Simulation summary

| crystal | symmetry | functional | result |
|---|---|---|---|
| orthorhombic GeSeCl$_2$ | No. 52 | r2SCAN+rVV10 | unit-cell volume (Z = 4) 458.1 Å³ |
| tetragonal Zr$_3$Ge$_2$O$_{10}$ | No. 88 | r²SCAN | cell volume (120 atoms) 1288 Å³ |
| orthorhombic ScIrGa$_2$ | No. 63 | PBEsol | conventional cell volume (16 atoms) 262.8 Å³ |
| tetragonal PtS | No. 84 | r²SCAN | unit cell volume 275.3 Å³; number of atoms in the cell 16; volume per atom 17.21 Å³ |
| trigonal Hf$_4$CrGa$_3$N | No. 162 | r²SCAN | volume of the unit cell 290.3 Å³; number of formula units Z 2 |
| BaZnNiGa | R3m | r2SCAN+rVV10 | conventional cell volume (hexagonal axes) 269.9 Å³; number of atoms in the cell 12 |
| orthorhombic BaGd$_2$O$_4$ | No. 63 | PBE | unit-cell volume 467.0 Å³; number of formula units Z 4 |
| triclinic BiMg$_3$O$_5$ | No. 1 | r2SCAN+rVV10 | volume of the conventional unit cell 222.3 Å³; number of formula units Z 2 |
| hexagonal InGa$_3$SeS$_3$ | No. 194 | HSE06 | unit cell volume 845.4 Å³; number of formula units Z 4 |
| In5GaAsP2Sb3 | Pm | PBE | cell volume V (Z = 1) 369.1 Å³; volume per atom 30.76 Å³ |
| Sr2ScTaO6 | P4/mmm | PBEsol | cell volume V (10 atoms) 132.2 Å³; volume per atom 13.22 Å³ |
| orthorhombic Rb$_2$CoO$_3$ | No. 63 | HSE06 | volume of the conventional unit cell (Z = 4) 483.8 Å³; volume per atom 20.16 Å³ |
| rhombohedral Y$_2$PoS | No. 166 | r2SCAN+rVV10 | unit-cell volume (hexagonal axes) 308.9 Å³; number of atoms in the cell 12 |
| monoclinic NbV$_3$O$_8$ | No. 10 | PET-OMat-S (machine-learned potential) | unit cell volume (Z = 1) 132.5 Å³ |
| hexagonal LaCeCu$_2$Ge$_2$ | No. 187 | HSE06 | unit cell volume 262.0 Å³; number of atoms in the cell 12 |
| L21 FeCo$_2$Ga | - | r²SCAN | conventional cell volume 182.4 Å³; number of atoms in the cell 16; volume per atom 11.40 Å³ |